Simulation summary

- La₂Os₂Ge₂C (space group No. 12): r2SCAN Fermi-level DOS projected onto La 5d orbitals (per eV per La atom) 0.62, Fermi-level DOS projected onto La 4f orbitals (per eV per La atom) 0.076, Fermi-level DOS projected onto Os 5d orbitals (per eV per Os atom) 0.57, Fermi-level DOS projected onto Ge 4s orbitals (per eV per Ge atom) 0.026, Fermi-level DOS projected onto Ge 4p orbitals (per eV per Ge atom) 0.24, Fermi-level DOS projected onto C 2p orbitals (per eV per C atom) 0.11
- CoRu₄Ir₄ (space group No. 139): r2SCAN Fermi-level DOS projected onto Co 3d orbitals (per eV per Co atom) 1.03, Fermi-level DOS projected onto Ru 4d orbitals (per eV per Ru atom) 0.92, Fermi-level DOS projected onto Ir 5d orbitals (per eV per Ir atom) 0.70
- ScZr₂Rh (space group No. 71): r2SCAN Fermi-level DOS projected onto Sc 3d orbitals (per eV per Sc atom) 0.60, Fermi-level DOS projected onto Zr 4d orbitals (per eV per Zr atom) 0.88, Fermi-level DOS projected onto Rh 4d orbitals (per eV per Rh atom) 0.35
- CuBr₃ (space group No. 2): r2SCAN+rVV10 Fermi-level DOS projected onto Cu 3d orbitals (per eV per Cu atom) 0.16, Fermi-level DOS projected onto Br 4p orbitals (per eV per Br atom) 0.19
- Sr₃Zn₂Al₄ (space group No. 12): r2SCAN Fermi-level DOS projected onto Sr 4d orbitals (per eV per Sr atom) 0.38, Fermi-level DOS projected onto Zn 3d orbitals (per eV per Zn atom) 0.009, Fermi-level DOS projected onto Al 3p orbitals (per eV per Al atom) 0.42
- TiCu₂P₂ (space group No. 164): r2SCAN Fermi-level DOS projected onto Ti 3d orbitals (per eV per Ti atom) 0.59, Fermi-level DOS projected onto Cu 3d orbitals (per eV per Cu atom) 0.045, Fermi-level DOS projected onto P 3p orbitals (per eV per P atom) 0.068
- NbV₅Ga₂ (space group No. 55): r2SCAN Fermi-level DOS projected onto Nb 4d orbitals (per eV per Nb atom) 0.37, Fermi-level DOS projected onto V 3d orbitals (per eV per V atom) 1.03, Fermi-level DOS projected onto Ga 4s orbitals (per eV per Ga atom) 0.008, Fermi-level DOS projected onto Ga 4p orbitals (per eV per Ga atom) 0.12
- AgAs (space group No. 19): r2SCAN Fermi-level DOS projected onto Ag 4d orbitals (per eV per Ag atom) 0.017, Fermi-level DOS projected onto As 4s orbitals (per eV per As atom) 0.007, Fermi-level DOS projected onto As 4p orbitals (per eV per As atom) 0.084